Simulation summary

[r2SCAN+rVV10] Ba2Te3O8 (space group C2/c): hole mass parallel to the c-axis = 10 mₑ, m*h,b = 13 mₑ, mh* normal to the bc plane = 35 mₑ
[r2SCAN+U] Li2CoW2O8 (space group P-1): effective mass of holes at 17° to the b-axis = 3.6 mₑ, hole effective mass at 14° from [111] = 8.8 mₑ, valence-band hole effective mass at an angle of 22° to a = 19 mₑ
[r2SCAN+rVV10] CuS2Br (space group P21/c): a-axis hole effective mass = 0.89 mₑ, m*h,b = 1.4 mₑ, out-of-plane hole effective mass (⊥ ab) = 7.0 mₑ
[r2SCAN+rVV10] Ba4PbSe5 (space group I4): ab-plane hole mass = 5.3 mₑ, hole mass parallel to the c-axis = 0.77 mₑ
[r2SCAN] Pa₂CrSrO₈ (space group Cmmm): a-axis hole effective mass = 4.0 mₑ, hole mass parallel to the c-axis = 19 mₑ, m*h,b = 29 mₑ
[r2SCAN+U] AlIn₂FeO₆ (space group R3): ab-plane hole mass = 4.9 mₑ, hole mass parallel to the c-axis = 5.6 mₑ
[r2SCAN] bismuthyl fluoride (space group Pbcm): a-axis hole effective mass = 1.6 mₑ, m*h,b = 5.6 mₑ, hole mass parallel to the c-axis = 5.8 mₑ
[r2SCAN] sarabauite (CaSb₁₀O₁₀S₆): m*h,b = 1.5 mₑ, effective mass of holes at 7° to the c-axis = 3.2 mₑ, valence-band hole effective mass at an angle of 7° to the reciprocal axis a* = 15 mₑ
[r2SCAN+U+rVV10] MnMgNaBr₅ (space group C2/c): hole effective mass at 5° from [101] = 1.5 mₑ, hole effective mass at 12° from [101̄] = 23 mₑ
[r2SCAN+rVV10] C4H14O8P2Zn (space group C2/c): valence-band hole effective mass at an angle of 19° to a = 0.63 mₑ, hole eff. mass (19° from ab-plane normal) = 30 mₑ, m*h,b = 48 mₑ
[r2SCAN] GdSc₃B₄O₁₂ (space group P1̄): hole effective mass at 12° from [011] = 1.5 mₑ, valence-band hole effective mass at an angle of 12° to the reciprocal axis a* = 2.2 mₑ, hole effective mass at 11° from [011̄] = 3.2 mₑ
[r2SCAN+rVV10] ordered MgTe₀.₅S₀.₅ (space group P3m1): ab-plane hole mass = 0.71 mₑ, hole mass parallel to the c-axis = 25 mₑ
[r2SCAN+rVV10] Cs2Cu2PdBr6 (space group C2/m): m*h,b = 2.5 mₑ, valence-band hole effective mass at an angle of 8° to a = 4.7 mₑ, hole eff. mass (8° from ab-plane normal) = 28 mₑ
[r2SCAN+U] Rb2CoNpO6 (space group I4/mmm): ab-plane hole mass = 1.5 mₑ
[r2SCAN] WSr₂Rb₂O₆ (space group C2/m): m*h,b = 3.3 mₑ, valence-band hole effective mass at an angle of 9° to a = 4.3 mₑ, hole eff. mass (9° from ab-plane normal) = 12 mₑ
[r2SCAN+U+rVV10] CrAg₂NaBr₆ (space group R3): ab-plane hole mass = 4.3 mₑ, hole mass parallel to the c-axis = 3.2 mₑ
[r2SCAN] rubidium fluoroborate (space group Pnma): m*h,b = 50 mₑ
[r2SCAN+rVV10] Mg₃Cd₂O₆H₂ (space group P3̄m1): ab-plane hole mass = 2.4 mₑ
[r2SCAN] HgLiNaO₂ (space group P3m1): ab-plane hole mass = 3.9 mₑ, hole mass parallel to the c-axis = 8.3 mₑ
[r2SCAN] NpPaK₂N₄ (space group P2/m): a-axis hole effective mass = 5.3 mₑ, m*h,b = 8.4 mₑ
[r2SCAN+U] tavorite-type Li₂FeVP₂O₈F₂: hole effective mass at 19° from [101] = 10 mₑ, hole effective mass at 2° from [101̄] = 25 mₑ
[r2SCAN] Rb2TlPuO6 (space group I4/mmm): ab-plane hole mass = 4.6 mₑ, hole mass parallel to the c-axis = 1.6 mₑ
[r2SCAN] 6H-perovskite Ru₂BiBa₃O₉: hole effective mass at 22° from [101̄] = 7.1 mₑ, hole effective mass at 24° from [101] = 15 mₑ, m*h,b = 22 mₑ
[r2SCAN+U] TiPaCrO₆ (space group P3̄1c): ab-plane hole mass = 4.0 mₑ, hole mass parallel to the c-axis = 1.9 mₑ